First-principles data

Task: estimate the r²SCAN result for La4Cr3Ru3O18 in P-3.
Answer: calculated direct gap Eg^dir 0.54 eV

Task: estimate the r²SCAN result for LaRu2Si2 in I4/mmm.
Answer: crystallographic density Dx 7.38 g cm⁻³, signed distance to the hull of all other phases (positive above) -106 meV/atom, atomization energy per atom 6.12 eV per atom and DOS at the Fermi level 0.37 per eV per atom